DFT results

| formula | space group | theory | result |
|---|---|---|---|
| monoclinic Na2Sc2TeS6 | C2/m | r²SCAN | field gradient Vzz (Na) -0.33 ×10²¹ V/m²; field gradient's asymmetry (Na) 0.57; quadrupole coupling size (Na) 0.821 MHz; highest NQR line (Na) 0.432 MHz; field gradient Vzz (Sc) 0.58 ×10²¹ V/m²; field gradient's asymmetry (Sc) 0.48 |
| hexagonal lithium borohydride | P63mc | r²SCAN | field gradient Vzz (Li) 0.123 ×10²¹ V/m²; field gradient's asymmetry (Li) 0.00; quadrupole coupling size (Li) 0.119 MHz; highest NQR line (Li) 0.060 MHz; field gradient Vzz (B) 0.152 ×10²¹ V/m²; field gradient's asymmetry (B) 0.00 |
| tetragonal Ca2MgRh2 | P4/mbm | r²SCAN | field gradient Vzz (Ca) -3.40 ×10²¹ V/m²; field gradient's asymmetry (Ca) 0.46; quadrupole coupling size (Ca) 3.36 MHz; highest NQR line (Ca) 0.704 MHz; field gradient Vzz (Mg) 2.98 ×10²¹ V/m²; field gradient's asymmetry (Mg) 0.00 |
| tetragonal Hf4NbGa3 | I4/mcm | r²SCAN | field gradient Vzz (Hf) -5.28 ×10²¹ V/m²; field gradient's asymmetry (Hf) 0.40; quadrupole coupling size (Hf) 431 MHz; highest NQR line (Hf) 90.8 MHz; field gradient Vzz (Nb) 7.86 ×10²¹ V/m²; field gradient's asymmetry (Nb) 0.00 |
| Pb3SI3Br | P21/m | r²SCAN+rVV10 | field gradient Vzz (S) 2.52 ×10²¹ V/m²; field gradient's asymmetry (S) 0.57; quadrupole coupling size (S) 4.23 MHz; highest NQR line (S) 2.23 MHz; field gradient Vzz (Br) -9.64 ×10²¹ V/m²; field gradient's asymmetry (Br) 0.12 |
| PrCdAsO | P4/nmm | r²SCAN | field gradient Vzz (O) -0.112 ×10²¹ V/m²; field gradient's asymmetry (O) 0.00; quadrupole coupling size (O) 0.069 MHz; highest NQR line (O) 0.021 MHz |
| cubic Rb2LiFeF6 | Fm-3m | r²SCAN+U | field gradient Vzz (Rb) 0.00 ×10²¹ V/m²; field gradient Vzz (Li) 0.00 ×10²¹ V/m²; field gradient Vzz (Fe) 0.00 ×10²¹ V/m²; field gradient Vzz (F) 7.33 ×10²¹ V/m²; field gradient's asymmetry (F) 0.00 |
| tetragonal TiCuGaGe | P4/nmm | r²SCAN | field gradient Vzz (Ge) 12.2 ×10²¹ V/m²; field gradient's asymmetry (Ge) 0.00; quadrupole coupling size (Ge) 57.7 MHz; highest NQR line (Ge) 9.62 MHz |
| monoclinic Na3Ce2MnSe6 | C2/m | r²SCAN+rVV10 | field gradient Vzz (Mn) 0.38 ×10²¹ V/m²; field gradient's asymmetry (Mn) 0.17; quadrupole coupling size (Mn) 3.04 MHz; highest NQR line (Mn) 0.908 MHz |
| Y2CoPt3Al4 | P-4m2 | r²SCAN | field gradient Vzz (Y) 3.21 ×10²¹ V/m²; field gradient's asymmetry (Y) 0.08; field gradient's asymmetry (Co) 0.00 |
| trigonal La10MgTi7O30 | P3 | r²SCAN | field gradient Vzz (Mg) 0.29 ×10²¹ V/m²; field gradient's asymmetry (Mg) 0.00; quadrupole coupling size (Mg) 1.41 MHz; highest NQR line (Mg) 0.423 MHz |
| monoclinic Ba3Ag2Sn4 | C2/m | r²SCAN | field gradient Vzz (Ag) 10.5 ×10²¹ V/m²; field gradient's asymmetry (Ag) 0.05 |
| monoclinic Mg2Ag3Ga4 | C2/m | r²SCAN | field gradient Vzz (Mg) 0.16 ×10²¹ V/m²; field gradient's asymmetry (Mg) 0.57; quadrupole coupling size (Mg) 0.752 MHz; highest NQR line (Mg) 0.213 MHz |
| SrScInCl6 | P-31c | r²SCAN+rVV10 | field gradient Vzz (Cl) 5.00 ×10²¹ V/m²; field gradient's asymmetry (Cl) 0.76; quadrupole coupling size (Cl) 9.88 MHz; highest NQR line (Cl) 5.39 MHz |
| PdZnIn | I4/mmm | r²SCAN | field gradient Vzz (Pd) 0.53 ×10²¹ V/m²; field gradient's asymmetry (Pd) 0.00; quadrupole coupling size (Pd) 8.42 MHz; highest NQR line (Pd) 2.52 MHz; field gradient Vzz (Zn) -0.77 ×10²¹ V/m²; field gradient's asymmetry (Zn) 0.00 |
| monoclinic RbHgGeSe3 | C2/m | r²SCAN+rVV10 | field gradient Vzz (Rb) -2.03 ×10²¹ V/m²; field gradient's asymmetry (Rb) 0.39; quadrupole coupling size (Rb) 6.55 MHz; highest NQR line (Rb) 3.35 MHz; field gradient Vzz (Ge) -6.81 ×10²¹ V/m²; field gradient's asymmetry (Ge) 0.39 |
| K2UPuO6 | Fm-3m | r²SCAN+U | field gradient Vzz (K) 0.062 ×10²¹ V/m²; field gradient's asymmetry (K) 0.00; quadrupole coupling size (K) 0.091 MHz; highest NQR line (K) 0.045 MHz; field gradient Vzz (O) 2.19 ×10²¹ V/m²; field gradient's asymmetry (O) 0.17 |
| monoclinic RhPtGe2 | P21/m | r²SCAN | field gradient Vzz (Rh) 3.68 ×10²¹ V/m²; field gradient's asymmetry (Rh) 0.91 |
| VCu3Au4 | Pmma | r²SCAN | field gradient Vzz (V) -1.14 ×10²¹ V/m²; quadrupole coupling size (V) 1.43 MHz; highest NQR line (V) 0.300 MHz |
| orthorhombic BiCuO2 | Immm | r²SCAN | field gradient Vzz (Bi) -45.3 ×10²¹ V/m²; field gradient's asymmetry (Bi) 0.79; quadrupole coupling size (Bi) 462 MHz; highest NQR line (Bi) 73.0 MHz; field gradient Vzz (Cu) -9.62 ×10²¹ V/m²; field gradient's asymmetry (Cu) 0.13 |
| tetragonal Ba2Mg4Sn3Sb | P-4m2 | r²SCAN | field gradient Vzz (Ba) 3.53 ×10²¹ V/m²; field gradient's asymmetry (Ba) 0.52; quadrupole coupling size (Ba) 20.1 MHz; highest NQR line (Ba) 10.5 MHz; field gradient Vzz (Sb) -22.7 ×10²¹ V/m²; field gradient's asymmetry (Sb) 0.00 |
| Ag2In2Te3Se | C2 | r²SCAN+rVV10 | field gradient Vzz (Se) -15.5 ×10²¹ V/m²; field gradient's asymmetry (Se) 0.74 |
| monoclinic TlNiRu2O8 | C2/m | r²SCAN+U | field gradient Vzz (Tl) -12.8 ×10²¹ V/m²; field gradient's asymmetry (Tl) 0.05; field gradient Vzz (Ni) -2.82 ×10²¹ V/m²; field gradient's asymmetry (Ni) 0.17; quadrupole coupling size (Ni) 11.0 MHz; highest NQR line (Ni) 5.54 MHz |
| triclinic Mg3[BPO4(OH)3]2·6H2O | P-1 | r²SCAN+rVV10 | field gradient Vzz (B) 0.47 ×10²¹ V/m²; field gradient's asymmetry (B) 0.33; quadrupole coupling size (B) 0.459 MHz; highest NQR line (B) 0.234 MHz; field gradient Vzz (P) 3.10 ×10²¹ V/m²; field gradient's asymmetry (P) 0.25 |